Computed values

Crystal; Symmetry; Functional; Spin-only saturation magnetization μ₀M_s [T]
tetragonal IrRu₄V₅; P4/mmm, no. 123; r2SCAN+SOC; 0.16
tetragonal Al₅Fe₂Hf; I4/mmm, no. 139; r2SCAN+SOC; 0.45
Na2MnGeF6; R3; r2SCAN+SOC; 0.43
hexagonal GaMnTi; P6₃/mmc, no. 194; r2SCAN+SOC; 0.54
triclinic Rh₂Ni₇Fe; P1̄, no. 2; r2SCAN+SOC; 1.01
orthorhombic IrCoSc; Imma, no. 74; r2SCAN+SOC; 0.45
ZnCr2F12; P-1; r2SCAN+SOC; 0.13
rhombohedral GaGdF₆; R3̄, no. 148; r2SCAN+SOC; 0.67
VFe6Ge; P4/mmm; r2SCAN+SOC; 1.54
Sc6Co5Al; Immm; r2SCAN+SOC; 0.15
Ta2Fe7; Fmmm; r2SCAN+SOC; 1.52
tetragonal RhFe₂Ti₃; P4/mmm, no. 123; r2SCAN+SOC; 0.12